formula & space group & functional & result \\
\hline
BaMgPtO3 & C2/m & r2SCAN & cell volume V (Z = 4) 355.2 Å³ \\
Hf3Ti2CN4 & R3m & PET-OMat-S (machine-learned potential) & cell volume V (hexagonal axes) 331.9 Å³; number of atoms in the cell 30 \\